Calculated properties

Within DFT (r2SCAN), the 189Os Mössbauer spectrum of Co2PaOsO8 (space group Cmmm) is found to have an Os isomer shift relative to a ¹⁸⁹Ir source of -1.19 mm/s.
Within DFT (r2SCAN), the 189Os Mössbauer spectrum of AcOsH5 (space group Cmcm, No. 63) is found to have an Os isomer shift relative to a ¹⁸⁹Ir source of 0.54 mm/s.
The 189Os Mössbauer spectrum of NaAg2OsBr8 (space group P2/m, No. 10) was studied in r2SCAN+rVV10, where its Os isomer shift relative to a ¹⁸⁹Ir source equals 0.85 mm/s.
The 189Os Mössbauer spectrum of Rb3TlOs2O8 (space group P-3m1) was studied in DFT (r2SCAN), where its Os isomer shift relative to a ¹⁸⁹Ir source equals -1.52 mm/s.